Simulation summary

| Compound | Space group | Functional | Volume of the conventional unit cell (10 atoms) [Å³] |
|---|---|---|---|
| Ga2InYO6 | P-3m1 | MACE-MPA-0 (machine-learned potential) | 123.9 |